Computed values

With r²SCAN, we obtain for tetragonal Zn<sub>11</sub>Pr (I4<sub>1</sub>/amd) a unscreened plasma energy of free electrons of 3.88 eV, a least unscreened plasma energy over polarisations of 3.69 eV, a lowest plasmon of 12.36 eV, a sunlight absorbed by an opaque piece of 34 %, a daylight through a 10 nm film of 8 % and a width of hyperbolic range of 0.00 eV.
Calculations on PdAu5Bi4 (I4) with r²SCAN yield a unscreened plasma energy of free electrons of 5.16 eV, a least unscreened plasma energy over polarisations of 4.64 eV, a lowest plasmon of 10.21 eV, a plasmonic quality −ε1/ε2 at 633 nm of 0.72, a sunlight absorbed by an opaque piece of 26 % and a daylight through a 10 nm film of 21 %.
With r²SCAN, we obtain for monoclinic Sc<sub>6</sub>SiS<sub>5</sub> (C2/m) a unscreened plasma energy of free electrons of 4.63 eV, a least unscreened plasma energy over polarisations of 4.37 eV, a lowest plasmon of 19.11 eV, a sunlight absorbed by an opaque piece of 47 %, a daylight through a 10 nm film of 56 % and a width of hyperbolic range of 0.00 eV.
Calculations on Sr2Pt2Cd (Immm) with r²SCAN yield a unscreened plasma energy of free electrons of 4.66 eV, a least unscreened plasma energy over polarisations of 3.69 eV, a lowest plasmon of 8.63 eV, a plasmonic quality −ε1/ε2 at 633 nm of 0.06, a sunlight absorbed by an opaque piece of 47 % and a daylight through a 10 nm film of 38 %.
Calculations on orthorhombic Pt<sub>3</sub>La<sub>4</sub>Si (Pmm2) with r²SCAN yield a unscreened plasma energy of free electrons of 3.48 eV, a least unscreened plasma energy over polarisations of 1.81 eV, a lowest plasmon of 12.13 eV, a plasmonic quality −ε1/ε2 at 633 nm of 0.04, a sunlight absorbed by an opaque piece of 46 % and a daylight through a 10 nm film of 31 %.
Calculations on Ca2RhZn (P21/m) with r²SCAN yield a unscreened plasma energy of free electrons of 3.61 eV, a least unscreened plasma energy over polarisations of 2.65 eV, a lowest plasmon of 8.07 eV, a plasmonic quality −ε1/ε2 at 633 nm of 0.34, a sunlight absorbed by an opaque piece of 43 % and a daylight through a 10 nm film of 34 %.
Calculations on trigonal AuAg<sub>3</sub>Pd<sub>2</sub> (P-3m1) with r²SCAN yield a unscreened plasma energy of free electrons of 5.92 eV, a least unscreened plasma energy over polarisations of 5.83 eV, a plasmonic quality −ε1/ε2 at 633 nm of 0.72, a sunlight absorbed by an opaque piece of 30 %, a daylight through a 10 nm film of 31 % and a width of hyperbolic range of 0.00 eV.
With r²SCAN, we obtain for tetragonal In<sub>5</sub>CrCa (P4/mmm) a unscreened plasma energy of free electrons of 4.98 eV, a least unscreened plasma energy over polarisations of 4.74 eV, a lowest plasmon of 11.89 eV, a plasmonic quality −ε1/ε2 at 633 nm of 0.50, a sunlight absorbed by an opaque piece of 30 % and a daylight through a 10 nm film of 19 %.
Calculations on tetragonal Sn<sub>2</sub>ZnCuAs<sub>4</sub> (I-4) with r2SCAN+rVV10 yield a unscreened plasma energy of free electrons of 3.57 eV, a least unscreened plasma energy over polarisations of 3.49 eV, a lowest plasmon of 15.56 eV, a sunlight absorbed by an opaque piece of 63 %, a daylight through a 10 nm film of 44 % and a width of hyperbolic range of 0.00 eV.
Calculations on orthorhombic Zn<sub>3</sub>CuY<sub>2</sub> (Pmm2) with r²SCAN yield a unscreened plasma energy of free electrons of 4.93 eV, a least unscreened plasma energy over polarisations of 4.49 eV, a lowest plasmon of 12.91 eV, a plasmonic quality −ε1/ε2 at 633 nm of 1.0, a sunlight absorbed by an opaque piece of 32 % and a daylight through a 10 nm film of 46 %.
With r²SCAN, we obtain for tetragonal RhMgGe (I4/mmm) a unscreened plasma energy of free electrons of 4.63 eV, a least unscreened plasma energy over polarisations of 3.97 eV, a lowest plasmon of 16.65 eV, a sunlight absorbed by an opaque piece of 48 %, a daylight through a 10 nm film of 29 % and a width of hyperbolic range of 0.00 eV.
Calculations on Ru2CuAl3 (Cmmm) with r²SCAN yield a unscreened plasma energy of free electrons of 4.47 eV, a least unscreened plasma energy over polarisations of 4.10 eV, a lowest plasmon of 20.93 eV, a sunlight absorbed by an opaque piece of 47 %, a daylight through a 10 nm film of 28 % and a width of hyperbolic range of 0.00 eV.
With r2SCAN+rVV10, we obtain for Ca2SnAs2 (P4/mbm) a unscreened plasma energy of free electrons of 3.14 eV, a least unscreened plasma energy over polarisations of 2.89 eV, a lowest plasmon of 14.35 eV, a sunlight absorbed by an opaque piece of 48 % and a width of hyperbolic range of 0.00 eV.
With r²SCAN, we obtain for tetragonal Zn<sub>4</sub>Cu<sub>4</sub>Pt (I4/mmm) a unscreened plasma energy of free electrons of 7.70 eV, a least unscreened plasma energy over polarisations of 7.53 eV, a lowest plasmon of 12.85 eV, a plasmonic quality −ε1/ε2 at 633 nm of 1.7, a sunlight absorbed by an opaque piece of 22 % and a daylight through a 10 nm film of 41 %.
With r²SCAN, we obtain for orthorhombic InSr<sub>2</sub>Ge (Amm2) a unscreened plasma energy of free electrons of 2.21 eV, a least unscreened plasma energy over polarisations of 0.80 eV, a lowest plasmon of 11.12 eV, an interband onset of 0.45 eV, a sunlight absorbed by an opaque piece of 56 % and a daylight through a 10 nm film of 29 %.
Calculations on V4GeC2S (P-6m2) with r²SCAN yield a unscreened plasma energy of free electrons of 4.01 eV, a least unscreened plasma energy over polarisations of 3.45 eV, a lowest plasmon of 22.38 eV, a plasmonic quality −ε1/ε2 at 633 nm of 0.31, a sunlight absorbed by an opaque piece of 40 % and a daylight through a 10 nm film of 32 %.
With r²SCAN, we obtain for YNi4Cu (P-6m2) a unscreened plasma energy of free electrons of 3.80 eV, a least unscreened plasma energy over polarisations of 3.60 eV, a lowest plasmon of 11.72 eV, a plasmonic quality −ε1/ε2 at 633 nm of 0.37, a sunlight absorbed by an opaque piece of 35 % and a daylight through a 10 nm film of 23 %.
With r²SCAN, we obtain for Zr2NH2 (P-3m1) a unscreened plasma energy of free electrons of 6.32 eV, a least unscreened plasma energy over polarisations of 5.89 eV, a lowest plasmon of 17.49 eV, a plasmonic quality −ε1/ε2 at 633 nm of 0.88, a sunlight absorbed by an opaque piece of 31 % and a daylight through a 10 nm film of 37 %.
With r²SCAN, we obtain for orthorhombic In<sub>2</sub>Ce (Imma) a unscreened plasma energy of free electrons of 2.67 eV, a least unscreened plasma energy over polarisations of 2.50 eV, a lowest plasmon of 11.85 eV, a sunlight absorbed by an opaque piece of 45 %, a daylight through a 10 nm film of 21 % and a width of hyperbolic range of 0.00 eV.
Calculations on Ca2Ir3PdGa4 (P-4m2) with r²SCAN yield a unscreened plasma energy of free electrons of 4.05 eV, a least unscreened plasma energy over polarisations of 3.43 eV, a lowest plasmon of 13.74 eV, a plasmonic quality −ε1/ε2 at 633 nm of 0.29, a sunlight absorbed by an opaque piece of 37 % and a daylight through a 10 nm film of 23 %.
Calculations on ZrRhCu (Cmcm) with r²SCAN yield a unscreened plasma energy of free electrons of 3.94 eV, a least unscreened plasma energy over polarisations of 3.65 eV, a lowest plasmon of 10.77 eV, a plasmonic quality −ε1/ε2 at 633 nm of 0.05, a sunlight absorbed by an opaque piece of 41 % and a daylight through a 10 nm film of 23 %.
With r²SCAN, we obtain for Ca3Pt2Sb3 (Cmcm) a unscreened plasma energy of free electrons of 2.83 eV, a least unscreened plasma energy over polarisations of 2.41 eV, a lowest plasmon of 13.49 eV, a sunlight absorbed by an opaque piece of 56 %, a daylight through a 10 nm film of 31 % and a width of hyperbolic range of 0.00 eV.
With r²SCAN, we obtain for monoclinic SnNiZr<sub>2</sub> (P2<sub>1</sub>/m) a unscreened plasma energy of free electrons of 3.44 eV, a least unscreened plasma energy over polarisations of 2.67 eV, a lowest plasmon of 15.71 eV, a sunlight absorbed by an opaque piece of 47 %, a daylight through a 10 nm film of 32 % and a width of hyperbolic range of 0.00 eV.
Calculations on orthorhombic Al<sub>2</sub>AgLaSi (Imm2) with r²SCAN yield a unscreened plasma energy of free electrons of 2.87 eV, a least unscreened plasma energy over polarisations of 2.75 eV, a lowest plasmon of 14.00 eV, a sunlight absorbed by an opaque piece of 43 %, a daylight through a 10 nm film of 22 % and a width of hyperbolic range of 0.00 eV.